graded SiO2/Si(111) interface containing interstitial chlorine, incorporated dose: 0.65x10^14 at/cm2 by r2SCAN meta-GGA (remark: another sort of site lies lower; an idealized interface; this method failed its lab check) => segregation energy (from the interior of Si) -2.94 eV, potential step from the dopant (rise of SiO2's bands against Si's) -0.02 eV
Se substituting for Ge or Si at the Si0.75Ge0.25/Si(001) heterointerface, incorporated dose: 1.69x10^14 at/cm2 by HSE06 hybrid DFT (remark: the alloy is an ordered stand-in) => segregation energy (from the interior of Si) -0.05 eV, segregation energy (from the interior of Si0.75Ge0.25) 0.01 eV, partition energy (inside Si0.75Ge0.25 less inside Si) -0.06 eV